{"compound": "P4Sn3", "space_group": "C2/m", "method": "HSE", "calculated band gap in the presence of spin-orbit coupling [eV]": 0.00}
{"compound": "AuSnTe3", "space_group": "P-1", "method": "HSE", "calculated band gap in the presence of spin-orbit coupling [eV]": 0.00}
{"compound": "Ca2Pd6Sb3", "space_group": "P-62m", "method": "r²SCAN", "calculated band gap in the presence of spin-orbit coupling [eV]": 0.00}
{"compound": "S2Se3Sn6Te", "space_group": "C2/m", "method": "r2SCAN+rVV10", "calculated band gap in the presence of spin-orbit coupling [eV]": 0.00}